Simulation summary

| Formula | System | Functional | Remark | Energy of mixing from ZrTe2 and ZrS2 as such sheets [meV/atom] |
|---|---|---|---|---|
| Zr<sub>3</sub>Te<sub>4</sub>S<sub>2</sub> | ultrathin sheet | SevenNet-l3i5 (machine-learned potential) | doubtful: the cell and its end members may not have kept one structure | -18.97 |